First-principles data

| compound | space group | system | theory | remark | result | measured |
|---|---|---|---|---|---|---|
| potassium copper selenide (KCu2Se2) | I4/mmm | - | DFT (r2SCAN) | - | Drude plasma frequency 2.6 eV; ⟨v_F²⟩^(1/2) 0.33 ×10⁶ m/s; logarithmic moment ω_ln of the Eliashberg function 9.6 meV; Allen–Dynes root-mean-square phonon frequency ω_2 13 meV; product λ⟨ω²⟩ of electron-phonon coupling strength and mean-square phonon energy 43 meV²; λ-weighted median phonon energy 9.4 meV | - |
| Bi3S4Cl | C2/m | - | r2SCAN shifted to the HSE06 gap+SOC | - | computed energy difference ΔE (absorption onset minus band gap) 0.30 eV; direct-transition absorption onset at α = 10 × 10⁴ cm⁻¹ 1.59 eV; α_dir(589 nm) 21 per μm; ideal solar cell efficiency for a 0.5 μm thick absorber with direct absorption only 12.2 % | - |
| strontium silver arsenide (SrAgAs) | P63/mmc | at 300 K | DFT (r2SCAN) | - | 50% thermal conductivity accumulation frequency 51 1/cm; 90% thermal conductivity accumulation frequency 98 1/cm | - |
| La2OS2 | Cmc21 | at 300 K | DFT (r2SCAN) | - | median phonon group velocity (heat-carrying modes, minimum-κ direction) 1.9 km s⁻¹; κ-weighted median phonon lifetime for transport along the least conductive direction 10 ps | - |
| MoO2F | P4/mmm | - | DFT (r2SCAN) | - | lowest principal plasma energy 0.15 eV; ω_p,mid/ω_p,max (principal values) 1; solar absorption efficiency of a flat surface 42 %; daylight transmittance at a film thickness of 200 nm 32 %; −Re(ε)/Im(ε) at a wavelength of 555 nm 0.00; reflectance (555 nm) 31 % | - |
| Sc2CuGa2 intermetallic | Amm2 | - | DFT (r2SCAN) | - | atomic volume 17 Å³ per atom | - |
| Ba(SCN)2 | C2/c | mobile electrons | HSE06+SOC | - | max. power factor/τ (T = 300 K) 20 ×10¹⁰ W/(m K² s); max. power factor/τ (T = 600 K) 30 ×10¹⁰ W/(m K² s); max. power factor/τ (T = 900 K) 36 ×10¹⁰ W/(m K² s) | - |
| YCu2In intermetallic | Fm-3m | on the lattice of HfCu2In | rSCAN | - | average DOS within approximately ±0.2 eV of the Fermi level 0.285 states/eV per atom; Fermi-surface average of v_F 7.307 10⁵ m/s | - |
| LiScP2O7 | P21 | - | r2SCAN shifted to the HSE06 gap | - | direct-transition absorption onset at α = 1 × 10⁴ cm⁻¹ 7.22 eV; computed energy difference ΔE (absorption onset minus band gap) 0.17 eV; direct-transition absorption onset at α = 10 × 10⁴ cm⁻¹ 7.31 eV; α_dir(589 nm) 0.00 per μm; ideal solar cell efficiency for a 0.5 μm thick absorber with direct absorption only 0.0 % | - |
| Hf4IrAu intermetallic | P4/mmm | +3% uniaxial strain along [001] | DFT (PBEsol) | - | average DOS within approximately ±0.2 eV of the Fermi level 0.523 states/eV per atom; σ_uniaxial (tensile > 0) 2.932 GPa | - |
| La2Pt4AgZn3 intermetallic | P-4m2 | - | DFT (r2SCAN) | - | ε′(633 nm) -5.6; ε_2 at 633 nm 16 | - |
| Ba3Sr7Ga4 intermetallic | C2/m | - | DFT (r2SCAN) | - | rigidity modulus 6.8 GPa; modulus of elasticity 18.1 GPa; Poisson coefficient 0.34; crystallographic density D_x 3.76 g/cm³; bulk modulus (K) 18.1 GPa; universal anisotropy index (5G_V/G_R + K_V/K_R − 6) 1.8 | - |
| Nb2Cu2GeSi | P4mm | - | DFT (r2SCAN) | metallic, and in good metals electrons carry most of the heat | ratio of bulk to shear moduli (K/G) 1.95; longitudinal wave velocity 6.26 km s⁻¹; transverse speed of sound 3.46 km s⁻¹; Debye velocity 3.85 km s⁻¹; Debye temperature T_D 472 K; minimum phonon thermal conductivity 1.2 W/mK | - |
| zirconium oxide (ZrO2) | Pnma | at 300 K | DFT (r2SCAN) | - | lattice heat conductivity 12 W/mK; lattice contribution to thermal conductivity in the isotopically pure limit 12 W/mK; lattice thermal conductivity κ_L for 100 nm grains 7.8 W/mK; lattice heat diffusivity 4.7 mm²/s; heat capacity at constant volume (C_v) 2.62 MJ/(m³ K); heat-capacity-weighted anharmonic linewidth-to-frequency ratio in percent 1.8 | ZrO2 (phase not stated): thermal conductivity 2 W/(m K) (273 to 1473 K) |
| monoclinic Nd2Ti2O7 | P21 | - | DFT (PBEsol) | - | optical permittivity ε_opt 5.60 | - |
| TiZr4S3Se7 | P3m1 | - | HSE12s | - | computed energy band gap 0.8 eV | - |